DFT results

Within GGA-PBEsol, O1 P1 Sc2 in No. 166 is found to have a lowest optical phonon at the zone centre (negative if imaginary) of 191.3 cm⁻¹, a resistivity from phonons at 300 K (in the basal plane) of 34.99 μΩ cm, a resistivity from phonons at 300 K (along c) of 24.61 μΩ cm, an electron-phonon coupling constant λ of 0.575 and an electrons' mean free path at 300 K of 4.549 nm.

Ti2Co2Sn in Cmmm was studied in r²SCAN, where its sizes of spin moments (with spin-orbit coupling, Ti) equals 0.18 μB and its sizes of spin moments (with spin-orbit coupling, Co) equals 0.90 μB.

F10 Nb1 Sb1 in No. 2 was studied in r²SCAN+rVV10, where its nearest neighbours (Nb–F) equals 1.81 Å and its nearest neighbours (Sb–F) equals 1.86 Å.

Cl9 Cs3 W2 in No. 194 (evaluated at temperature T = 300 K) was studied in r²SCAN+U+rVV10, where its lattice thermal conductivity within one 100 nm grain (a) equals 0.50 W/(m K), its lattice thermal conductivity within one 100 nm grain (b) equals 0.50 W/(m K) and its lattice thermal conductivity within one 100 nm grain (c) equals 0.47 W/(m K).